Mg2CdO3 (P-3m1); r2SCAN; entropy (298.15 K) 109.80 J/(mol K)
CsO₃I (R3m); PBEsol; entropy (298.15 K) 161.35 J/(mol K); vs experiment: CsO3I (phase not stated): standard entropy 167 J/(mol K) (298 K)
WC-type NbN, at 5 GPa; PET-OMAD-S (machine-learned potential); entropy (298.15 K) 29.88 J/(mol K); vs experiment: NbN (phase not stated) at ambient pressure: standard entropy 34.5 J/(mol K) (298 K)
IrCo3Si4 (R3); r2SCAN; entropy (298.15 K) 179.76 J/(mol K)